First-principles data

Formula; Symmetry; Theory; Remark; Result
Ca4Nb2O9; P21/c; hybrid DFT (HSE06); -; total magnetic moment 0.00 μB per formula unit
CuKS; Pnma, orthorhombic; r2SCAN+rVV10; -; magnetic moment per formula unit 0.00 μB
Sc2MnFeSi2; P-4m2; DFT (PBEsol); another spin order may be lower; magnetic moment 2.97 μB per formula unit
cubic trilithium bismuthide; Fm-3m, cubic; r2SCAN+rVV10; -; total magnetic moment 0.00 μB/formula unit
WPbBaO5; C2/m, monoclinic; DFT (r2SCAN); -; total magnetic moment per formula unit 0.00 μB
GaIn3N4; Cm, monoclinic; hybrid DFT (HSE06); -; magnetic moment 0.00 μB/formula unit
VH4O2Cl2; C2/m; DFT (PBEsol); not the ground state; magnetic moment 3.00 μB per formula unit
ZrHfS3; C2/m, monoclinic; DFT (r2SCAN); -; magnetic moment per formula unit 0.00 μB
Mn15Cr8B6; Fm-3m, cubic; DFT (PBE); another spin order may be lower; total spin moment per formula unit 1.7 μB
FeMn4S5; C2/m, monoclinic; DFT (r2SCAN); -; total magnetic moment 0.00 μB/formula unit
NbTiY2Ge2; P-4m2, tetragonal; DFT (r2SCAN); -; total magnetic moment 0.00 μB per formula unit
AlZn4Ti5; P4/mmm, tetragonal; HISS; doubtful; magnetic moment 4.98 μB per formula unit
Pt44La15B16; I4mm, tetragonal; DFT (r2SCAN); -; net magnetic moment per formula unit 0.00 μB
InCaIO6; P-31c, trigonal; DFT (r2SCAN); -; total magnetic moment 0.00 μB per formula unit
Al4Ni2CoRu; Amm2, orthorhombic; OFR2; another spin order may be lower; magnetic moment per formula unit 0.77 μB
Ru3W; P63/mmc, hexagonal; DFT (r2SCAN); -; net magnetic moment per formula unit 0.00 μB
Ni2Rh2Y3Ge4; Immm, orthorhombic; DFT (PBE); -; net magnetic moment per formula unit 0.00 μB
HfZn2GeO6; P21/c, monoclinic; hybrid DFT (HSE06); -; net moment 0.00 μB per formula unit
(C2H7N)(C2N2S4); P1, triclinic; r2SCAN+D4; -; magnetic moment 0.00 μB/formula unit
Sn2Hf3; P4/mbm, tetragonal; DFT (r2SCAN); -; magnetic moment 0.00 μB per formula unit
Mn5Na7O12; C2, monoclinic; DFT (r2SCAN); another spin order may be lower; total magnetic moment 18.0 μB per formula unit
dimolybdenum pentoxide; C2/c, monoclinic; r2SCAN+rVV10; -; total spin moment 0.00 μB/formula unit
HfVW; Imma; DFT (PBE); -; net magnetic moment per formula unit 0.00 μB
Hf4Ni4Ir3Pt5; Cmmm; DFT (r2SCAN); -; net moment 0.00 μB/formula unit